Calculated properties

We ran DFT-HSE06 on a cobalt atom occupying an yttrium site in amorphous Y₂O₃ (remark: this method missed its lab check; a learned potential made the glass) and found that its standard deviation of the vertical +1 → 0 trap level above the valence band edge, taken over sites is 0.28 eV, its standard deviation of the vertical 0 → -1 trap level above the valence band edge, taken over sites is 0.31 eV, its standard deviation of the vertical -1 → 0 trap level above the valence band edge, taken over sites is 0.24 eV and its standard deviation of the vertical -2 → -1 trap level above the valence band edge, taken over sites is 0.17 eV.

We ran DFT-HSE06 on Fe on Si's site in amorphous Na2Si2O5 (remark: this method missed its lab check; a learned potential made the glass; HSE06 spreads holes too much in silica) and found that its standard deviation of the vertical +1 → 0 trap level above the valence band edge, taken over sites is 0.90 eV, its standard deviation of the vertical 0 → -1 trap level above the valence band edge, taken over sites is 0.66 eV, its standard deviation of the vertical -1 → 0 trap level above the valence band edge, taken over sites is 0.63 eV and its standard deviation of the vertical -2 → -1 trap level above the valence band edge, taken over sites is 0.20 eV.

When a germanium atom occupying a silicon site in amorphous SiO₂ is calculated with DFT-HSE06 (remark: this method missed its lab check; a learned potential made the glass; HSE06 spreads holes too much in silica; often inside a band), the standard deviation of the vertical -1 → -2 trap level above the valence band edge, taken over sites is 0.11 eV.

When an arsenic atom occupying a silicon site in amorphous ZrSiO₄ is calculated with DFT-HSE06 (remark: this method missed its lab check; a learned potential made the glass), the standard deviation of the vertical 0 → +1 trap level above the valence band edge, taken over sites is 0.34 eV, the standard deviation of the vertical 0 → -1 trap level above the valence band edge, taken over sites is 0.36 eV and the standard deviation of the vertical -1 → 0 trap level above the valence band edge, taken over sites is 0.31 eV.

We ran DFT-HSE06 on a phosphorus atom occupying an oxygen site in amorphous Si₂N₂O (remark: this method missed its lab check in oxides; a learned potential made the glass; often inside a band) and found that its standard deviation of the vertical 0 → +1 trap level above the valence band edge, taken over sites is 0.37 eV.

We ran DFT-HSE06 on Pb on Ti's site in amorphous TiO2 (remark: this method missed its lab check; a learned potential made the glass) and found that its standard deviation of the vertical +1 → 0 trap level above the valence band edge, taken over sites is 0.09 eV, its standard deviation of the vertical 0 → -1 trap level above the valence band edge, taken over sites is 0.17 eV, its standard deviation of the vertical -1 → 0 trap level above the valence band edge, taken over sites is 0.38 eV, its standard deviation of the vertical -1 → -2 trap level above the valence band edge, taken over sites is 0.41 eV and its standard deviation of the vertical -2 → -1 trap level above the valence band edge, taken over sites is 0.10 eV.

When a barium atom occupying a zirconium site in amorphous ZrO₂ is calculated with DFT-HSE06 (remark: this method missed its lab check; a learned potential made the glass), the standard deviation of the vertical -1 → -2 trap level above the valence band edge, taken over sites is 0.32 eV.

When copper in an interstitial position in amorphous ZnSnO₃ is calculated with DFT-HSE06 (remark: this method missed its lab check; a learned potential made the glass; only 3 of 6 sites gave a value; often inside a band), the standard deviation of the vertical +2 → +3 trap level above the valence band edge, taken over sites is 0.15 eV.

When Si on O's site in amorphous Ta2O5 is calculated with DFT-HSE06 (remark: this method missed its lab check; a learned potential made the glass), the standard deviation of the vertical +1 → +2 trap level above the valence band edge, taken over sites is 0.54 eV, the standard deviation of the vertical 0 → +1 trap level above the valence band edge, taken over sites is 0.30 eV, the standard deviation of the vertical -1 → 0 trap level above the valence band edge, taken over sites is 0.36 eV and the standard deviation of the vertical -2 → -1 trap level above the valence band edge, taken over sites is 0.40 eV.

We ran DFT-HSE06 on a lithium atom occupying a zinc site in amorphous InGaZnO₄ (remark: this method missed its lab check; a learned potential made the glass) and found that its standard deviation of the vertical 0 → -1 trap level above the valence band edge, taken over sites is 0.26 eV.

We ran DFT-HSE06 on a gallium atom occupying a lanthanum site in amorphous La₂O₃ (remark: this method missed its lab check; a learned potential made the glass) and found that its standard deviation of the vertical -1 → 0 trap level above the valence band edge, taken over sites is 0.27 eV, its standard deviation of the vertical -1 → -2 trap level above the valence band edge, taken over sites is 0.18 eV and its standard deviation of the vertical -2 → -1 trap level above the valence band edge, taken over sites is 0.12 eV.

When chlorine in an interstitial position in amorphous GeO₂ is calculated with DFT-HSE06 (remark: this method missed its lab check; a learned potential made the glass; only 2 of 6 sites gave a value), the standard deviation of the vertical +1 → 0 trap level above the valence band edge, taken over sites is 0.00 eV and the standard deviation of the vertical 0 → +1 trap level above the valence band edge, taken over sites is 0.03 eV.

We ran DFT-HSE06 on a tin atom occupying a silicon site in amorphous Si₄N₂O₅ (remark: this method missed its lab check in oxides; a learned potential made the glass; HSE06 spreads holes too much in silica) and found that its standard deviation of the vertical 0 → -1 trap level above the valence band edge, taken over sites is 0.49 eV, its standard deviation of the vertical -1 → 0 trap level above the valence band edge, taken over sites is 0.75 eV and its standard deviation of the vertical -2 → -1 trap level above the valence band edge, taken over sites is 0.50 eV.

We ran DFT-HSE06 on interstitial nitrogen in amorphous Hf₂Si₂N₂O₅ (remark: this method missed its lab check in oxides; a learned potential made the glass) and found that its standard deviation of the vertical +1 → 0 trap level above the valence band edge, taken over sites is 0.55 eV, its standard deviation of the vertical 0 → +1 trap level above the valence band edge, taken over sites is 0.18 eV, its standard deviation of the vertical 0 → -1 trap level above the valence band edge, taken over sites is 0.79 eV, its standard deviation of the vertical -1 → 0 trap level above the valence band edge, taken over sites is 0.48 eV, its standard deviation of the vertical -2 → -3 trap level above the valence band edge, taken over sites is 0.35 eV and its standard deviation of the vertical -3 → -2 trap level above the valence band edge, taken over sites is 0.36 eV.

We ran DFT-HSE06 on S on Al's site in amorphous HfAl2O5 (remark: this method missed its lab check; a learned potential made the glass; often inside a band) and found that its standard deviation of the vertical +2 → +3 trap level above the valence band edge, taken over sites is 0.13 eV.

When a zirconium atom occupying an aluminum site in amorphous Al₂O₃ is calculated with DFT-HSE06 (remark: this method missed its lab check; a learned potential made the glass; often inside a band), the standard deviation of the vertical +1 → 0 trap level above the valence band edge, taken over sites is 0.19 eV.